When half-Heusler HfRhSb is calculated with r2SCAN meta-GGA, the 5p-projected electron count per Sb site in the occupied bands is 3.6 and the occupied Sb 5p band centre relative to the VBM is -3.57 eV.

We ran r²SCAN+rVV10 on TiO₂-ZrO₂ glass (39 mol% ZrO₂, balance TiO₂) (remark: a learned potential made the glass) and found that its minimum thermal conductivity at 300 K (Cahill-Pohl model) is 1.1 W m-1 K-1, its high-T Cahill-Watson-Pohl minimum thermal conductivity is 1.4 W m-1 K-1, its P-wave velocity VP is 6.27 km s⁻¹ and its shear wave velocity is 3.14 km s⁻¹.

When ZnScNpO₆ (P-31c) is calculated with r2SCAN meta-GGA, the hull distance is 111 meV per atom, the cohesive energy (E_coh) is 5.66 eV per atom, the D_calc is 6.73 g/cm3 and the formation energy per atom including spin-orbit coupling is -2.713 eV per atom.

When Ca3VN3 (Cmcm) is calculated with HSE06 hybrid DFT, the calculated lowest direct bandgap is 1.89 eV.

We ran r²SCAN+rVV10 on LiTl₃S₂ (C2/m) and found that its electron effective mass parallel to the layers is 0.51 m₀, its electron density-of-states effective mass is 1.4 m₀, its 300 K effective density of conduction-band states NC is 4e+19 cm^-3, its energy of the next conduction band above the lowest one is 0.70 eV, its hole mass is 1.2 m₀ and its intralayer hole effective mass is 1.9 m₀.

When Fr2ThF6 (P-62m) is calculated with HSE06 hybrid DFT, the calculated band-gap energy is 8.10 eV.

When Sc3AgAu2 (P-3m1) is calculated with r2SCAN meta-GGA, the mean atoms-in-molecules (AIM) basin volume for Sc is 11.3 Å3, the mean atoms-in-molecules (AIM) basin volume for Ag is 24.6 Å3 and the mean atoms-in-molecules (AIM) basin volume for Au is 29.3 Å3.

We ran r2SCAN meta-GGA on the (001) face of BaAl₂Si₂ (I4/mmm) and found that its surface energy γ is 0.57 J/m2.

We ran r²SCAN+rVV10 shifted to the HSE06 gap on InIrSe₃ (R-3) and found that its calculated absorption onset relative to the band gap is 0.37 eV, its direct absorption edge (α = 10 μm⁻¹) is 1.28 eV, its α at 589 nm (direct transitions only) is 27 per μm and its η_max of an ideal 0.5 μm thick solar cell (direct transitions only) is 19.1 %.

When PrHo₃S₆ (P2₁/m) (T/K = 600) is calculated with r2SCAN meta-GGA, the heat-carrier mean free path (median) is 19 nm, the v_median of heat-carrying phonons is 2.2 km s⁻¹ and the thermal-conductivity-weighted median phonon lifetime is 8.8 ps.

When Sr₅As₃F (I4/mcm) is calculated with r²SCAN+rVV10, the average volume per atom is 28.3 Å3/atom.

We ran r2SCAN meta-GGA on Nb3CuC (Cmcm) and found that its formation enthalpy is -0.30 eV per atom.

When Ag₂HfSn (P4/mmm) is calculated with r2SCAN meta-GGA, the plasma energy is 4.29 eV, the rms Fermi velocity ⟨v_F²⟩^(1/2) is 6.10 ×10⁵ m/s, the resistivity–mean free path product (ρλ) is 17.4 ×10⁻¹⁶ Ω m², the lowest plasma frequency ωp is 3.12 eV, the max. plasma freq. is 4.77 eV and the resistivity × MFP along the best axis is 14.4 ×10⁻¹⁶ Ω m².

We ran r2SCAN meta-GGA on substitutional C on the O site in rutile SnO₂ (P4₂/mnm) (remark: C_O(+6) may not be converged; the host may rearrange around C_O(+6)) and found that its metastable (+6/+5) CTL above the VBM is 0.32 eV.

When substitutional Al neighboring substitutional P in C (Fd-3m) is calculated with HSE06 hybrid DFT (remark: shallow levels aren't counted), the highest thermodynamically stable charge state is 2 e and the most negative stable charge state is -2 e.

We ran r²SCAN+rVV10 on Rb₂TaSeCl₅ (I4mm) and found that its electric field gradient Vzz at Rb is 1.39 ×10²¹ V/m², its η of the EFG at Rb is 0.12, its abs(CQ) for Rb is 4.50 MHz, its highest nuclear quadrupole resonance frequency of rubidium is 2.26 MHz, its electric field gradient Vzz at Ta is -15.2 ×10²¹ V/m² and its η of the EFG at Ta is 0.00.

When the (001) surface of Cu3Al (Pmmn) is calculated with the study of adsorption in HSE06 (starting from r²SCAN's structures), the H adsorption energy (HSE06) is -0.34 eV, the energy of adsorption of CO from the Heyd–Scuseria–Ernzerhof (HSE06) functional is -0.59 eV and the HSE06 adsorption energy of H relative to that of CO is 0.25 eV.

When lanarkite (Pb₂O(SO₄)) is calculated with r²SCAN0, the calculated band-gap energy is 5.35 eV.

When a nanosheet of ScSb₅Se₆Te₃ (Cm) (2-layer) is calculated with rVV10 (remark: doubtful), the surface electron affinity (EA) is 4.14 eV.

We ran HSE06 hybrid DFT on In₂Ga₃Al₂As₇ (R3m) (keeping the In₂Ga₃Al₂P₇ lattice) and found that its calculated band-gap energy is 1.38 eV.

We ran r2SCAN meta-GGA on Y3Mg3RhPt2 (P-62m) and found that its mean atoms-in-molecules (AIM) basin volume for Y is 16.3 Å3, its mean atoms-in-molecules (AIM) basin volume for Mg is 7.3 Å3, its mean atoms-in-molecules (AIM) basin volume for Rh is 42.5 Å3 and its mean atoms-in-molecules (AIM) basin volume for Pt is 38.1 Å3.

When NiSn (P6₃/mmc) is calculated with r2SCAN meta-GGA, the shear elastic modulus is 55 GPa and the Young's modulus (Y) is 143 GPa.

When Rb2Cd2PdBr8 (C2/m) is calculated with r²SCAN+rVV10, the electron density-of-states effective mass is 7.8 m₀, the 300 K effective density of conduction-band states NC is 5.5e+20 cm^-3, the energy of the next conduction band above the lowest one is 1.57 eV, the hole mass is 5.1 m₀, the mh* (DOS) is 9.3 m₀ and the valence-band effective DOS at 300 K is 7.2e+20 cm^-3.

When Zr₂SnO₂ (I4/mmm) is calculated with r2SCAN meta-GGA, the average volume per atom is 16.0 Å3/atom.